At the DFT-r2SCAN level, monoclinic NbVWMo3 [P2_1/m] shows a modulus of the vanadium nuclear quadrupole coupling e²Qq/h of 0.708 MHz, a highest NQR transition frequency for V of 0.150 MHz, a tungsten electric field gradient (V_zz) of 1.71 ×10²¹ V/m² and a (V_xx − V_yy)/V_zz at the W site of 0.77. According to WC, rhombohedral InBiS2 [R-3m] (biaxially strained by +0.8% in the (0001) plane) has a mean atomic volume of 26 Å^3/atom. According to r2SCAN with HSE06 band edges, C incorporated on the Sn sublattice (CSn) in MgAgAs-type HfNiSn (Δμ at the growth limit of lowest defect ΔH_f) has a ΔE_f(q = +2) with the Fermi energy at the VBM of 5.65 eV, a ΔE_f(q = +1) with the Fermi energy at the VBM of 5.35 eV and a ΔE_f(q = 0) with the Fermi energy at the VBM of 5.16 eV. At the r2SCAN with spin–orbit coupling level, monoclinic CrF2 [P2_1/c] shows a magnetic anisotropy constant K of 0.89 MJ/m³, a MAE of 0.22 meV per magnetic atom, an anisotropy field of 1.9 T, a hardness parameter κ of 0.89, a theoretical (BH)_max of 282 kJ/m³ and a spin magnetization of 1.19 T. At the r2SCAN+rVV10 level, niobium(110)/hafnium oxide (100) (polar orthorhombic hafnia type) shows an interfacial distance of 1.43 Å. According to DFT-r2SCAN, rock-salt MgS [Fm-3m] (T = 300 K) has a third-order force as a percentage of the second-order force for classical thermal displacements of 19, a percentage contribution of four-phonon processes to the scattering of heat-carrying phonons of 21 and a wave-like tunneling share of κ_L in percent of 1. According to r2SCAN with HSE06 band edges, Y vacancy in YNbO4 [C2/m] (remark: By its imaginary polar vibration the perfect crystal would distort at 0 K, and these numbers are for the undistorted form) has a (+1/+2) double donor level above the valence band of 1.35 eV, a (+1/+2) double donor level below the conduction band of 3.51 eV, a (−3/+1) transition level above the valence band of 1.70 eV and a (−3/+1) transition level below the conduction band of 3.17 eV. At the DFT-r2SCAN level, a neutral Eu vacancy (VEu) in hexagonal EuHg3 [P6_3/mmc] (under europium-rich conditions) shows an energy of formation of 2.1 eV. According to DFT-r2SCAN, tetragonal CsAuC2 [P4/mmm] has a calculated E_gap of 2.1 eV. According to r2SCAN shifted to the HSE06 gap, triclinic Ti2O(PO4)2 [P-1] has a long-wavelength refractive index of 1.74, an ion-clamped dielectric constant of 3.01, an optical constant n at 589 nm of 1.78, a long-wavelength birefringence of 0.087, a Δn at 589 nm of 0.097 and a ν_d of 26. According to DFT-r2SCAN, NH4KI2 [I41/amd] has a mean atomic volume of 23 Å^3/atom. At the DFT-r2SCAN level, the trigonal LaZrNi2Ge2(10-10) surface [P-3m1] (outermost layer NiGe, subsurface LaZr) shows an azimuthally averaged tensile surface stress of 0.7 N/m. According to DFT-r2SCAN, orthorhombic Y3BiO6 [Cmc2_1] (remark: has imaginary modes) has an ion-clamped dielectric constant of 4.76, an optical index n of 2.18, a n_max − n_min of 0.130, an optical reflectivity at photon energies below E_g of 0.138, a high-frequency polarizability α_∞ of 19.2 Å³ per formula unit and a maximum polar-mode LO frequency ω_LO of 609 cm-1. According to vdW-DF2, PbTiAs2O8 [C2/m] (+3% biaxial strain in the (010) plane) (remark: doubtful) has an orientationally averaged effective hole mass (harmonic average) of 2.334 m₀. At the DFT-r2SCAN level, Mn2Ni9Sn [P4/mmm] shows an electronic density of states N(E_F) with SO coupling of 0.52 per eV per atom. At the DFT-r2SCAN level, monoclinic Ni4B3 [C2/c] shows a bare intraband plasma frequency ħω_p of 3.06 eV, a smallest eigenvalue of the unscreened plasma frequency tensor of 2.76 eV, a solar absorptance at zero transmittance of 44 %, a visible transmittance T_vis at a film thickness of 10 nm of 23 % and an average imaginary part of the interband relative permittivity (800–2500 nm) of 36. Measurements on H3PO4 (P21/c) find a formation enthalpy of -1279 kJ/mol (single crystal, 298.15 K, relative to white phosphorus). According to r2SCAN+rVV10, H3PO4 [P21/c] has a formation energy from the elements of -1.6 eV/atom. According to HSE06+D3, C2F4 [P21/c] (at 1 GPa) has a lowest Γ-point phonon frequency excluding acoustic modes (imaginary reported as negative) of 61.34 cm-1. At the r2SCAN with HSE06 band edges level, crystalline W on amorphous ZrO2 with 4.5 O/nm² between them (remark: a learned potential made the glass; doubtful) shows a p-type Schottky barrier of 3.574 eV. At the DFT-HSE06 level, triclinic KHg2MnCl8 [P-1] shows a calculated E_gap of 2.2 eV. At the DFT-r2SCAN level, monoclinic LaTeO4F [C2/m] shows an average on-site IFC (La) of 199 N/m, an average on-site IFC (Te) of 857 N/m, an average on-site IFC (O) of 227 N/m and an average on-site IFC (F) of 79 N/m. At the DFT-r2SCAN level, tetragonal Sc5Zn4In [P4/mmm] shows an average Bader charge of Sc of 1.42 e, an average Bader charge of Zn of -1.44 e and an average Bader charge of In of -1.32 e. At the DFT-r2SCAN level, triclinic Mg4ZrN4 [P-1] shows a formation energy from the elements of -1.1 eV/atom. At the r2SCAN+rVV10 level, monoclinic RbLiPbBr4 [P2_1/m] shows a b-axis hole effective mass of 1.4 m₀, a hole eff. mass (16° from bc-plane normal) of 2.1 m₀ and an effective mass of holes at 16° to the c-axis of 4.7 m₀. At the DFT-r2SCAN level, tetragonal LaPd9Bi2 [P4/mmm] shows a volume-normalised absorption cross-section of a small spherical particle in water over 400–700 nm of 14 μm²/μm³ and a volume-normalised absorption cross-section of a small spherical particle in water over 700–1350 nm of 4.4 μm²/μm³. According to r2SCAN+U, monoclinic MoO2F [Cm] has a Mo 4d partial density of states at the Fermi level per eV per Mo atom of 0.32, an O 2p partial density of states at the Fermi level per eV per O atom of 0.074 and a F 2p partial density of states at the Fermi level per eV per F atom of 0.011. According to DFT-r2SCAN, tetragonal Ti4NbPt5 [P4/mmm] has a bare intraband plasma frequency ħω_p of 5.29 eV, a smallest eigenvalue of the unscreened plasma frequency tensor of 4.99 eV, a lowest plasmon frequency of 12.54 eV, a plasmonic FOM (−Re ε/Im ε) at 633 nm of 0.29, a solar absorptance at zero transmittance of 38 % and a visible transmittance T_vis at a film thickness of 10 nm of 21 %. At the DFT-r2SCAN level, tetragonal MgPt5Te [P4/mmm] shows an Im ε_inter at ħω = 3 eV of 14 and an Im ε_inter at ħω = 5 eV of 5.6. At the DFT-r2SCAN level, rhombohedral NaTl2AgF6 [R3] shows a 6s-projected electron count per Tl site in the occupied bands of 1.2, a band center ε_6s − E_VBM of occupied Tl states of -3.52 eV, a 6p-projected electron count per Tl site in the occupied bands of 0.5, a band center ε_6p − E_VBM of occupied Tl states of -3.82 eV, a 4d-projected electron count per Ag site in the occupied bands of 9.9 and a band center ε_4d − E_VBM of occupied Ag states of -0.63 eV. At the r2SCAN with HSE06 band edges level, Mg incorporated on the Na sublattice (MgNa) in monoclinic Na2Cu4S3 [C2/m] (4i site at (0.17, 0, 0.34)) (remark: further charges may be stable) shows a (−1/+1) transition level above the valence band of 0.71 eV and a (−1/+1) transition level below the conduction band of 0.07 eV. At the r2SCAN+rVV10 level, wurtzite InAs [P6_3mc] shows an average on-site IFC (In) of 130 N/m and an average on-site IFC (As) of 151 N/m. According to r2SCAN+rVV10, triclinic C23H18Ag2N12 [P1] has an energy above the ground-state hull of 310 meV/atom, a cohesive energy E_c of 5.01 eV/atom and a ρ of 1.79 g cm⁻³.